{"formula": "Hg(HF2)2", "sg": "Fddd, No. 70", "xc": "DFT (r2SCAN)", "cell volume V [Å³]": 611.5, "number of formula units Z": 8}
{"formula": "Sr2ZrRuO6", "sg": "P4/mmm, No. 123", "xc": "DFT (PBE)", "cell volume V (10 atoms) [Å³]": 135.6}
{"formula": "Al3NAsSb", "sg": "P3m1", "xc": "DFT (LDA)", "cell volume V [Å³]": 117.2, "number of formula units Z": 1}
{"formula": "α-quartz SiO2", "xc": "MACE-MPA-0 (machine-learned potential)", "cell volume V (9 atoms) [Å³]": 120.4}
{"formula": "Ir2AuZn3", "sg": "P2/m, No. 10", "xc": "vdW-DF-C09", "cell volume V (Z = 1) [Å³]": 84.23}
{"formula": "BaSrZr2O6", "sg": "Amm2, No. 38", "xc": "DFT (PBEsol)", "cell volume V [Å³]": 287.3, "number of formula units Z": 2}
{"formula": "Dy2(CN2)NCl", "sg": "Cmmm, No. 65", "xc": "r2SCAN+rVV10", "cell volume V [Å³]": 430.1, "number of atoms in the cell": 28, "volume per atom [Å³]": 15.36}
{"formula": "AuIn2", "sg": "P6_3/mmc, No. 194", "xc": "DFT (r2SCAN)", "cell volume V [Å³]": 292.9, "number of atoms in the cell": 12}
{"formula": "BaAlGaTe4", "sg": "P-42m, No. 111", "xc": "HISS", "cell volume V [Å³]": 495.8, "number of formula units Z": 2}
{"formula": "Cd4ZnTe5", "sg": "Imm2, No. 44", "xc": "PET-MAD-S 1.6 (machine-learned potential)", "cell volume V [Å³]": 675.0, "number of formula units Z": 2}
{"formula": "CuAgGaBO4", "sg": "I-4, No. 82", "xc": "hybrid DFT (HSE06)", "cell volume V [Å³]": 167.8, "number of formula units Z": 2}
{"formula": "Mn2FeOs", "sg": "P4/mmm, No. 123", "xc": "DFT (r2SCAN)", "cell volume V (Z = 1) [Å³]": 52.88}
{"formula": "MgSc2SnO6", "sg": "R3, No. 146", "xc": "DFT (PBEsol)", "cell volume V (hexagonal axes) [Å³]": 344.3, "number of atoms in the cell": 30, "volume per atom [Å³]": 11.48}
{"formula": "GeSiO4", "sg": "C2221", "xc": "MACE-MPA-0 (machine-learned potential)", "cell volume V [Å³]": 376.2, "number of atoms in the cell": 24}
{"formula": "SiP", "sg": "R-3m, No. 166", "xc": "PET-OMAD-S+D3(BJ) (machine-learned potential)", "cell volume V (hexagonal axes) [Å³]": 224.3, "number of atoms in the cell": 12}
{"formula": "Ag2BiCuTe4", "sg": "I-42m", "xc": "r2SCAN+rVV10", "cell volume V (Z = 2) [Å³]": 503.2, "volume per atom [Å³]": 31.45}
{"formula": "Zn2MnS3", "sg": "I-4m2, No. 119", "xc": "DFT (r2SCAN)", "cell volume V [Å³]": 241.7, "number of atoms in the cell": 12}
{"formula": "C8H12P4", "sg": "P-1", "xc": "HSE06+D3", "cell volume V (Z = 1) [Å³]": 310.5}
{"formula": "K2Ni2O3", "sg": "I4/mmm, No. 139", "xc": "DFT (r2SCAN)", "cell volume V [Å³]": 300.9, "number of formula units Z": 2}
{"formula": "Rb2Pb(OH)6", "sg": "R-3, No. 148", "xc": "r2SCAN+rVV10", "cell volume V (hexagonal axes, Z = 3) [Å³]": 514.8, "volume per atom [Å³]": 11.44}
{"formula": "Se", "sg": "P21/c", "xc": "r2SCAN+D3(BJ)", "cell volume V (32 atoms) [Å³]": 975.0}
{"formula": "La2Ir4SbAs3", "sg": "P-4m2", "xc": "DFT (r2SCAN)", "cell volume V (10 atoms) [Å³]": 194.5}
{"formula": "alpha-CdSO4", "xc": "r2SCANh", "cell volume V [Å³]": 146.2, "number of formula units Z": 2}
{"formula": "Cu3Al", "sg": "P3m1, No. 156", "xc": "PET-MAD-S 1.6 (machine-learned potential)", "cell volume V (Z = 2) [Å³]": 99.22}
{"formula": "Cu2Si2S5", "sg": "P1, No. 1", "xc": "HSEsol", "cell volume V (Z = 1) [Å³]": 163.3, "volume per atom [Å³]": 18.15}
{"formula": "HfIr2Pt", "sg": "Cmmm, No. 65", "xc": "DFT (PBEsol)", "cell volume V [Å³]": 122.2, "number of atoms in the cell": 8}
{"formula": "Sc2BiSb", "sg": "P-6m2, No. 187", "xc": "DFT (PBEsol)", "cell volume V (Z = 4) [Å³]": 410.1}
{"formula": "orthorhombic perovskite TbScO3", "xc": "DFT (LDA)", "cell volume V [Å³]": 235.6, "number of formula units Z": 4}
{"formula": "KGdTe2", "sg": "R-3m", "xc": "DFT (r2SCAN)", "cell volume V (hexagonal axes, 12 atoms) [Å³]": 436.1, "volume per atom [Å³]": 36.34}
{"formula": "K6PuO6", "sg": "R-3", "xc": "DFT (r2SCAN)", "cell volume V (hexagonal axes) [Å³]": 729.7, "number of atoms in the cell": 39}
{"formula": "Sr2AuCd3", "sg": "Imm2, No. 44", "xc": "DFT (PBEsol)", "cell volume V (Z = 2) [Å³]": 327.4, "volume per atom [Å³]": 27.29}
{"formula": "InAl2S3", "sg": "C2/m, No. 12", "xc": "r2SCAN+rVV10", "cell volume V [Å³]": 567.5, "number of atoms in the cell": 24}